First-principles data

Task: estimate the r²SCAN with HSE06 band edges result for an O-site vacancy (VO) in Nb3AgO8 (#72) (Wyckoff position 8j (0.11, 0.57, 0), chemical potentials set by the decomposition products) (remark: further charges may be stable).
Answer: defect formation energy of the +2 charge state for E_F at the valence band edge -1.61 eV, defect formation energy of the +1 charge state for E_F at the valence band edge 0.71 eV and defect formation energy of the 0 charge state for E_F at the valence band edge 2.97 eV

Q: What does r2SCAN give for YbAlAsO (Pmc21)?
A: The electron effective mass along the a axis is 0.26 m_0, the electron m* (∥ c) is 0.34 m_0 and the electron effective mass m_e* along the b direction is 0.45 m_0.

Q: What does r2SCAN give for Pt2Au (I4/mmm)?
A: The PDOS(E_F) of platinum 5d orbitals per eV per atom of Pt is 1.52 and the PDOS(E_F) of gold 5d orbitals per eV per atom of Au is 0.34.

Q: What does r2SCAN give for PdAlO2 (R-3m) (spin-orbit: if heavy)?
A: The phonon-limited resistivity at 300 K along the most conductive direction (r2SCAN, with any spin-orbit correction) is 2.74 micro-ohm cm, the resistivity along the most resistive direction divided by that along the least resistive (r²SCAN, any spin-orbit correction included) is 21.78, the Ziman resistivity ρ_e-ph at T = 77 K (r²SCAN plus SOC correction, if any) is 0.52 micro-ohm cm, the phonon-limited (1/ρ)(dρ/dT) at T = 300 K is 0.423 % per K, the Drude relaxation time at 300 K (r2SCAN, with any spin-orbit correction) is 74.4 fs and the r2SCAN plasma energy including any spin-orbit correction is 4.04 eV.

Task: estimate the r2SCAN result for Sr4AgN (P21/c).
Answer: plasma energy 1.94 eV, v_F,rms 3.19 ×10⁵ m/s, bulk resistivity × electron mean free path 45.1 ×10⁻¹⁶ Ω m², smallest intraband plasma frequency 1.84 eV, largest principal value of ω_p 1.99 eV and best-axis ρλ 43.2 ×10⁻¹⁶ Ω m²

Q: What does DD-r²SCANH give for La4O4TeS (#65)?
A: The calculated minimum direct band gap is 3.953 eV.

Q: What does r²SCAN+rVV10 give for amorphous Se51Ge29Sb20 (remark: a learned potential made the glass)?
A: The mass density ρ_m is 4.90 g/cm^3.

Task: estimate the r2SCAN result for CuBiOS (#129).
Answer: maximum polar-mode LO frequency ω_LO 517 cm-1

Task: estimate the HSE06 result for the (100) C14H28CoN2O12 surface (#2) (outermost layer H, subsurface C, from the bulk band edges).
Answer: E_vac − E_VBM 6.0 eV

Task: estimate the r²SCAN+U shifted to the HSE06 gap result for Mn5Si4O14 (P-1).
Answer: refractive index n at 589 nm for polarisation normal to (100) 1.74, real part of the refractive index at 589 nm with the electric field 26° off the b axis 1.95 and n (λ = 589 nm, E at 12° to c) 2.01

Q: What does r²SCAN+rVV10 with HSE06 band edges give for yttrium platinum antimonide (110) [F-43m] with an indium antimonide (110) [F-43m] overlayer?
A: The valence band offset of InSb with respect to YPtSb is -0.728 eV and the conduction band offset of InSb with respect to YPtSb is -1.28 eV.

Q: What does r2SCAN give for Nb5HfC6 (#12)?
A: The spectral width of the indefinite-permittivity range is 0.00 eV and the average interband ε₂ between 800 and 2500 nm is 19.

Q: What does r2SCAN give for the 99Ru Mössbauer parameters of RuThH3 (#63)?
A: The Ru isomer shift relative to Ru metal is -0.19 mm/s, the electric quadrupole interaction parameter eQV_zz for ruthenium is 0.46 mm/s, the V_zz(Ru) is 6.00 ×10²¹ V/m² and the quadrupole asymmetry parameter for ruthenium is 0.25.

Task: estimate the r2SCAN result for LaCa8 (#139).
Answer: atomic volume 43 Å3/atom

Task: estimate the r2SCAN result for wurtzite-derived MoZn3N4.
Answer: hole effective mass in the Fröhlich model 1.6 m_0 and Frohlich mass (electron) 1.7 m_0

Q: What does vdW-DF3-opt2 give for Al2InNAs2 (#156) (remark: without LO-TO splitting)?
A: The highest optical phonon frequency at Γ is 664 cm-1.

Task: estimate the r2SCAN result for Ga2La4O (#139).
Answer: imaginary part of the interband dielectric function at 3 eV 8.6 and imaginary part of the interband dielectric function at 5 eV 6.5

Task: estimate the r²SCAN+U result for Fe2Sr3O4Cl2 (#139) (T/K = 300).
Answer: 50% thermal conductivity accumulation frequency at 100 nm grain size 101 cm-1 and 90% thermal conductivity accumulation frequency at 100 nm grain size 316 cm-1

Q: What does r²SCAN+rVV10 give for amorphous Al2O3/B2O3-doped SiO2 (7.2 mol% Al2O3 and 3.3 mol% B2O3) (remark: a learned potential made the glass; this method failed its lab check; its conductivities tend to be low)?
A: The AF thermal conductivity at 300 K is 0.925 W m⁻¹ K⁻¹ and the thermal diffusivity α at 300 K is 0.559 mm²/s.

Q: What does r²SCAN+rVV10 with HSE06 band edges give for interstitial Te in sulvanite Cu3NbTe4 (P-43m) (remark: further charges may be stable)?
A: The ZPL energy for electron capture by the +1 charge state is 0.99 eV, the relaxation energy for electron capture in charge state +1 is 0.21 eV, the mean phonon energy ħω for electron capture at q = +1 is 11 meV, the classical nonradiative multiphonon (NMP) barrier for electron capture in charge state +1 is 0.73 eV, the E_em (radiative e⁻ capture, initial charge +1) is 0.78 eV and the PL FWHM (300 K, electron capture, initial charge +1) is 0.25 eV.

Task: estimate the r²SCAN+rVV10 result for Sr3S5H4 (#164).
Answer: atomic volume 23 Å3/atom

Task: estimate the optB88-vdW result for ScCaSb2 (#139) (remark: doubtful: it includes the strain energy of another functional's geometry).
Answer: formation energy per atom -0.8 eV/atom

Task: estimate the r²SCAN+rVV10 result for rubidium hexachlorotellurate (111) [Fm-3m] deposited on lithium phosphide (0001) [P6_3/mmc].
Answer: W_sep 0.412 J/m2, shortest interfacial contact distance 2.42 angstrom and interface dipole potential 0.600 eV

Q: What does SevenNet-l3i5+D3(BJ) (machine-learned potential) give for a neutral F interstitial in SrCaGa4O8 (Imm2) (28-atom cell, from the pure elements)?
A: The defect formation enthalpy ΔH_f is -1.4 eV.